* SSn in P4_2/mmc, constrained to the PtS lattice: r2SCAN electronic density of states near the Fermi level (within about 0.2 eV) 0.477 states/eV per atom
* hexagonal B2Hf, at a pressure of 7.5 GPa: r2SCAN electronic density of states near the Fermi level (within about 0.2 eV) 0.093 states/eV per atom, direction-averaged Drude plasma frequency 4.908 eV, basal-plane Drude plasma energy ħω_p 4.994 eV, unscreened plasma frequency along c 4.732 eV, direction-averaged resistivity scaling figure of merit (ρ0λ) 21.39 10⁻¹⁶ Ω m², product of resistivity and electron mean free path in the ab plane 20.69 10⁻¹⁶ Ω m²
* Al3W2 in I4/mmm: PBE electronic density of states near the Fermi level (within about 0.2 eV) 0.494 states/eV per atom
* ordered Zr0.25Ti0.75N in P4/mmm: PBE+SOC electronic density of states near the Fermi level (within about 0.2 eV) 0.410 states/eV per atom
* NbSSe, sheet, two layers, parallel, Se over S: LDA electronic density of states near the Fermi level (within about 0.2 eV) 0.887 states/eV per atom, bilayer binding energy 0.155 J/m2
* BNi in Pnma: WC electronic density of states near the Fermi level (within about 0.2 eV) 0.404 states/eV per atom
* B2 AlRu, +2.4% isotropic strain within the (001) plane: PBE electronic density of states near the Fermi level (within about 0.2 eV) 0.801 states/eV per atom, average band velocity magnitude at EF 5.463 10⁵ m/s, direction-averaged Drude plasma frequency 7.697 eV, basal-plane Drude plasma energy ħω_p 7.667 eV, unscreened plasma frequency along c 7.757 eV, direction-averaged resistivity scaling figure of merit (ρ0λ) 5.673 10⁻¹⁶ Ω m²
* NbP in Cmcm: RPBE electronic density of states near the Fermi level (within about 0.2 eV) 0.555 states/eV per atom, average band velocity magnitude at EF 4.176 10⁵ m/s
* ZrP2 in P6/mmm: PBEsol electronic density of states near the Fermi level (within about 0.2 eV) 0.601 states/eV per atom, average band velocity magnitude at EF 7.112 10⁵ m/s, direction-averaged Drude plasma frequency 8.092 eV, basal-plane Drude plasma energy ħω_p 8.683 eV, unscreened plasma frequency along c 6.757 eV, direction-averaged resistivity scaling figure of merit (ρ0λ) 6.622 10⁻¹⁶ Ω m²
* In3STe2 in P-3m1, constrained to the Pb3STe2 lattice: PBE electronic density of states near the Fermi level (within about 0.2 eV) 0.521 states/eV per atom
* hcp Mg in P63/mmc, +3% biaxial strain in the (10-10) plane: PBE+rVV10L electronic density of states near the Fermi level (within about 0.2 eV) 0.421 states/eV per atom, direction-averaged Drude plasma frequency 7.811 eV, direction-averaged resistivity scaling figure of merit (ρ0λ) 9.634 10⁻¹⁶ Ω m², mean in-plane stress (negative in compression) 1.433 GPa
* Au, +3% isotropic strain within the (110) plane: PBE+SOC electronic density of states near the Fermi level (within about 0.2 eV) 0.297 states/eV per atom, average band velocity magnitude at EF 12.94 10⁵ m/s
* B1 CNb: SCAN electronic density of states near the Fermi level (within about 0.2 eV) 0.359 states/eV per atom, average band velocity magnitude at EF 8.309 10⁵ m/s
* ordered W0.75Mo0.25 in Pm-3m: r2SCAN electronic density of states near the Fermi level (within about 0.2 eV) 1.213 states/eV per atom, average band velocity magnitude at EF 4.230 10⁵ m/s
* Ta2MoCN2 in Amm2: r2SCAN electronic density of states near the Fermi level (within about 0.2 eV) 0.163 states/eV per atom, Voigt–Reuss–Hill shear modulus 188.8 GPa, Hill Young's modulus EH 473.5 GPa, ν_VRH 0.254, longitudinal sound velocity vl (polycrystalline) 6.865 km/s, speed of sound (shear waves, polycrystal) 3.941 km/s
* cubic Laves phase Rh2Sr: PBE electronic density of states near the Fermi level (within about 0.2 eV) 1.184 states/eV per atom
* YCu in Pm-3m: r2SCAN electronic density of states near the Fermi level (within about 0.2 eV) 0.559 states/eV per atom, average band velocity magnitude at EF 6.216 10⁵ m/s
* Hf2Pd in I4/mmm, +1% biaxial strain in the (001) plane: revPBE electronic density of states near the Fermi level (within about 0.2 eV) 0.652 states/eV per atom, average band velocity magnitude at EF 4.495 10⁵ m/s, E_strained − E_unstrained 1.521 meV/atom, mean in-plane stress (negative in compression) 1.527 GPa
* CWZr in P3m1: r2SCAN electronic density of states near the Fermi level (within about 0.2 eV) 0.326 states/eV per atom, average band velocity magnitude at EF 2.204 10⁵ m/s, Voigt–Reuss–Hill shear modulus 105.6 GPa, Hill Young's modulus EH 275.0 GPa, C11 399.7 GPa, C12 153.5 GPa
* Mo3Nb in Cmmm: PBEsol electronic density of states near the Fermi level (within about 0.2 eV) 0.502 states/eV per atom, average band velocity magnitude at EF 7.164 10⁵ m/s, Voigt–Reuss–Hill shear modulus 109.5 GPa, Hill Young's modulus EH 287.3 GPa, direction-averaged Drude plasma frequency 7.547 eV, direction-averaged resistivity scaling figure of merit (ρ0λ) 7.535 10⁻¹⁶ Ω m²
* InTi2 in I4/mmm: PBEsol electronic density of states near the Fermi level (within about 0.2 eV) 1.133 states/eV per atom, average band velocity magnitude at EF 2.538 10⁵ m/s, C11 211.2 GPa, C12 23.45 GPa, C13 80.59 GPa, C33 168.1 GPa
* InRh in Pm-3m, constrained to the YRh lattice: LDA electronic density of states near the Fermi level (within about 0.2 eV) 0.674 states/eV per atom, average band velocity magnitude at EF 3.693 10⁵ m/s, direction-averaged Drude plasma frequency 4.497 eV, direction-averaged resistivity scaling figure of merit (ρ0λ) 12.51 10⁻¹⁶ Ω m²
* WMo2 in I4/mmm, on the lattice of TiMo2: PBEsol electronic density of states near the Fermi level (within about 0.2 eV) 0.559 states/eV per atom, average band velocity magnitude at EF 7.302 10⁵ m/s, direction-averaged Drude plasma frequency 8.227 eV, basal-plane Drude plasma energy ħω_p 8.276 eV, unscreened plasma frequency along c 8.129 eV, direction-averaged resistivity scaling figure of merit (ρ0λ) 6.511 10⁻¹⁶ Ω m²
* rocksalt LaSe in Fm-3m, (001)-plane biaxial strain: +1.5%, cell clamped out of plane: PBE electronic density of states near the Fermi level (within about 0.2 eV) 0.640 states/eV per atom, average band velocity magnitude at EF 6.512 10⁵ m/s, E_strained − E_unstrained 7.072 meV/atom, mean in-plane stress (negative in compression) 2.554 GPa